Calculated properties

With PBEsol+DMFT, we obtain for D022 VAl3 an electronic specific-heat coefficient γ of 3.168 mJ/(mol K²). With PBEsol+DMFT, we obtain for tetragonal La1 Ru2 Si2 Sr1 (space group P4mm, tetragonal) an electronic specific-heat coefficient γ of 9.942 mJ/(mol K²). Calculations on cubic B1 Hf1 Ru3 (space group Pm-3m, cubic) with PBEsol+DMFT yield an electronic specific-heat coefficient γ of 5.745 mJ/(mol K²). With PBEsol+DMFT, we obtain for rhombohedral Ni3C an electronic specific-heat coefficient γ of 8.144 mJ/(mol K²). Calculations on AgNiS2 (space group P63/mmc) (+0.75% biaxial strain in the (0001) plane) with PBEsol+DMFT yield an electronic specific-heat coefficient γ of 8.624 mJ/(mol K²). Calculations on monoclinic Hf1 Nb1 Se4 (space group P2/m, monoclinic) with PBEsol+DMFT yield an electronic specific-heat coefficient γ of 6.912 mJ/(mol K²). With PBEsol+DMFT, we obtain for rhombohedral Fe2 Mn2 Ni3 (space group R3m, rhombohedral) (at 10 gigapascals) an electronic specific-heat coefficient γ of 59.962 mJ/(mol K²). With PBEsol+DMFT, we obtain for monoclinic Co1 Mn1 Si2 (space group C2/m, monoclinic) an electronic specific-heat coefficient γ of 2.824 mJ/(mol K²). With PBEsol+DMFT, we obtain for the (100) facet of tetragonal Mn1 Si2 V1 Y1 (space group I-4m2, tetragonal) (7.6 Å thick film) an electronic specific-heat coefficient γ of 37.225 mJ/(mol K²). Calculations on tetragonal Co5 Ni1 Ti1 (space group P4/mmm, tetragonal) (in the TiNiPt5 lattice) with PBEsol+DMFT yield an electronic specific-heat coefficient γ of 403.48 mJ/(mol K²). With PBEsol+DMFT, we obtain for Nb2CS2 (space group R-3m) (+1.6% uniaxial strain along [11-20]) an electronic specific-heat coefficient γ of 4.200 mJ/(mol K²). Calculations on cubic Ba2 O6 Ta1 Ti1 (space group Fm-3m, cubic) with PBEsol+DMFT yield an electronic specific-heat coefficient γ of 11.70 mJ/(mol K²). Calculations on TiIr2Ga (space group I4/mmm) with PBEsol+DMFT yield an electronic specific-heat coefficient γ of 2.420 mJ/(mol K²). With PBEsol+DMFT, we obtain for the (100) facet of tetragonal Hf2 N4 Nb1 Zr1 (space group I-4m2, tetragonal) (4.5 Å thick film) an electronic specific-heat coefficient γ of 11.648 mJ/(mol K²). With PBEsol+DMFT, we obtain for hexagonal Ti3 Y1 (space group P63/mmc, hexagonal) (in the YZr3 lattice) an electronic specific-heat coefficient γ of 22.820 mJ/(mol K²). Calculations on CoPtNi2 (space group I4/mmm) with PBEsol+DMFT yield an electronic specific-heat coefficient γ of 57.92 mJ/(mol K²).